MgSiAs2 [Pna21]
functional: DFT (LDA)
volume of the conventional unit cell (Z = 4): 367.8 Å³

Cs3BaHg2Cl9 [P-3m1, no. 164]
functional: r²SCAN+rVV10
unit cell volume: 497.4 Å³
number of formula units Z: 1
volume per atom: 33.16 Å³

HfScMn4Al8 [P4/mmm]
functional: rVV10
unit-cell volume (Z = 1): 211.4 Å³
volume per atom: 15.10 Å³

tvalchrelidzeite (Hg3SbAsS3)
functional: r²SCAN+rVV10
unit cell volume (32 atoms): 804.8 Å³